Simulation summary

Within r²SCAN, rhombohedral Nb₆TaTi₈ (space group R3̄) is found to have a dNN(Nb–Nb) of 2.77 angstrom, a dNN(Ti–Ti) of 2.78 angstrom and a NN Ti–Ta separation of 2.84 angstrom.
Within r²SCAN, tetragonal FeNi₁₂Sb₃ (space group P4/mmm) is found to have a NN Fe–Ni separation of 2.47 angstrom, a dNN(Ni–Ni) of 2.47 angstrom and a NN Ni–Sb separation of 2.59 angstrom.
Within r²SCAN, monoclinic AlPd₈Te₂ (space group C2/m) is found to have a NN Pd–Al separation of 2.56 angstrom and a NN Pd–Te separation of 2.63 angstrom.
orthorhombic Au₂In₄Pr (space group Pnma) was studied in r²SCAN, where its NN Au–In separation equals 2.80 angstrom and its NN Pr–In separation equals 3.30 angstrom.
cubic Ni₇Sc₆Zn₁₆ (space group Fm3̄m) was studied in r²SCAN, where its NN Ni–Zn separation equals 2.43 angstrom and its NN Sc–Zn separation equals 2.86 angstrom.
tetragonal ClF₄NO (space group I4cm) was studied in r2SCAN+rVV10, where its NN N–O separation equals 1.08 angstrom and its NN Cl–F separation equals 1.74 angstrom.
FeZrTaO6 (space group P42nm) was studied in r2SCAN+U, where its NN Ta–O separation equals 1.97 angstrom, its NN Fe–O separation equals 2.03 angstrom and its NN Zr–O separation equals 2.08 angstrom.
orthorhombic AlNbZn (space group Imma) was studied in r²SCAN, where its dNN(Zn–Zn) equals 2.49 angstrom, its NN Zn–Al separation equals 2.52 angstrom and its NN Nb–Al separation equals 2.94 angstrom.
Within r²SCAN, orthorhombic Ca₂MgS₃ (space group Immm) is found to have a NN Mg–S separation of 2.66 angstrom and a NN Ca–S separation of 2.77 angstrom.
MnTiO3 (space group P-1) was studied in r2SCAN+U, where its NN Ti–O separation equals 1.84 angstrom and its NN Mn–O separation equals 2.07 angstrom.
Within r²SCAN, orthorhombic Ag₂Eu₃In₉ (space group Immm) is found to have a dNN(In–In) of 2.86 angstrom, a NN Ag–In separation of 2.89 angstrom, a NN Eu–Ag separation of 3.37 angstrom and a NN Eu–In separation of 3.42 angstrom.
PdGaSi (space group F-43m) was studied in r²SCAN, where its NN Pd–Ga separation equals 2.53 angstrom and its NN Pd–Si separation equals 2.53 angstrom.
tetragonal Ge₄MnPt₃Sr₂ (space group P4̄m2) was studied in r²SCAN, where its NN Pt–Ge separation equals 2.52 angstrom, its NN Mn–Ge separation equals 2.57 angstrom and its NN Sr–Ge separation equals 3.34 angstrom.
orthorhombic Cu₂Sr₂Zn (space group Immm) was studied in r²SCAN, where its NN Cu–Zn separation equals 2.47 angstrom and its NN Sr–Cu separation equals 3.24 angstrom.
orthorhombic Ag₂In₃Sr₃ (space group Cmcm) was studied in r²SCAN, where its NN Ag–In separation equals 2.86 angstrom, its NN Sr–Ag separation equals 3.36 angstrom and its NN Sr–In separation equals 3.39 angstrom.
monoclinic CdPuRbS₃ (space group P2₁/m) was studied in r2SCAN+rVV10, where its NN Cd–S separation equals 2.47 angstrom, its NN Pu–S separation equals 2.74 angstrom and its NN Rb–S separation equals 3.35 angstrom.
Within r²SCAN, monoclinic F₅HfIn (space group P2₁/c) is found to have a NN Hf–F separation of 2.02 angstrom and a NN In–F separation of 2.57 angstrom.
Ag2CuF6 (space group P21/c) was studied in r²SCAN, where its NN Cu–F separation equals 1.88 angstrom and its NN Ag–F separation equals 2.12 angstrom.
Within r²SCAN, orthorhombic La₂Ni₅Si₃ (space group Ibam) is found to have a NN Ni–Si separation of 2.31 angstrom and a NN La–Ni separation of 3.03 angstrom.
MoAl6 (space group Cmcm) was studied in r²SCAN, where its dNN(Al–Al) equals 2.52 angstrom and its NN Mo–Al separation equals 2.56 angstrom.
orthorhombic Hf₂Ni₃Pt₃ (space group Pmmm) was studied in r²SCAN, where its NN Hf–Ni separation equals 2.69 angstrom, its NN Ni–Pt separation equals 2.70 angstrom and its dNN(Pt–Pt) equals 2.74 angstrom.
hexagonal C₁₅Os₅Tb₁₂ (space group P6̄2m) was studied in r²SCAN, where its dNN(C–C) equals 1.33 angstrom, its NN Os–C separation equals 1.86 angstrom and its NN Tb–C separation equals 2.40 angstrom.
Within r²SCAN, orthorhombic HfMoTa (space group Amm2) is found to have a dNN(Mo–Mo) of 2.61 angstrom, a NN Ta–Mo separation of 2.65 angstrom, a NN Hf–Ta separation of 3.11 angstrom and a NN Hf–Mo separation of 3.12 angstrom.
Within r²SCAN, orthorhombic Co₅La₂Zn₅ (space group Pmmm) is found to have a dNN(Co–Co) of 2.52 angstrom, a NN Co–Zn separation of 2.52 angstrom, a dNN(Zn–Zn) of 2.64 angstrom and a NN La–Zn separation of 2.95 angstrom.